1. orthorhombic ThFeNi2Pt2 (space group Cmmm, #65): PBEsol, harmonic, at constant volume harmonic lattice specific heat at 298 K computed with the PBEsol functional 141.6 J/(mol K)
2. orthorhombic IrZn2 (space group Cmcm, #63), element: Zn: PBEsol, harmonic, at constant volume harmonic lattice specific heat at 298 K computed with the PBEsol functional 71.1 J/(mol K)
3. Ta2ReTc (space group Fm-3m): PBEsol, harmonic, at constant volume harmonic lattice specific heat at 298 K computed with the PBEsol functional 94.0 J/(mol K)
4. cubic Y3AlBr3 (space group Pm-3m, #221), element: Y: PBEsol, harmonic, at constant volume harmonic lattice specific heat at 298 K computed with the PBEsol functional 166.6 J/(mol K)
5. SrAgP (space group P63/mmc), element: Sr: PBEsol, harmonic, at constant volume harmonic lattice specific heat at 298 K computed with the PBEsol functional 71.1 J/(mol K)
6. tetragonal La4Si2Bi (space group I-42d, #122): PBEsol, harmonic, at constant volume harmonic lattice specific heat at 298 K computed with the PBEsol functional 168.7 J/(mol K)
7. hexagonal ZrNbGaC (space group P-6m2, #187): PBEsol, harmonic, at constant volume harmonic lattice specific heat at 298 K computed with the PBEsol functional 82.4 J/(mol K)
8. tetragonal LiLaTiO4 (space group I-4, #82): PBEsol, harmonic, at constant volume harmonic lattice specific heat at 298 K computed with the PBEsol functional 132.3 J/(mol K)